Computed values

Crystal  Space group  Method  Result
O₂RbY  R3̄m  r2SCAN meta-GGA  unit-cell volume (hexagonal axes) 205.0 Å³; number of formula units Z 3
Ag2BeSnSe4  I-4  HSE06 hybrid DFT  unit-cell volume (16 atoms) 393.1 Å³